First-principles data

PtHf3S4Te4 [P2/m]
functional: r2SCAN+D3(BJ)
volume of the unit cell (Z = 1): 319.0 Å³